Simulation summary

HgBeTe₂ [I-42d], temperature: 300 by Boltzmann equation in PBEsol => directionally averaged lattice thermal conductivity κl at 300 K from the phonon BTE with PBEsol force constants 2.22 W/m·K, lattice thermal conductivity along the least conductive direction at 300 K (BTE, PBEsol) 2.02 W/m·K, ratio of highest to lowest directional lattice thermal conductivity at 300 K from the Boltzmann transport equation with PBEsol 1.15, PBEsol-BTE average phonon linewidth normalized by frequency at 300 K 1.82 %, relative contribution of phonon coherences to the lattice thermal conductivity at 300 K (BTE, PBEsol) 3.55 %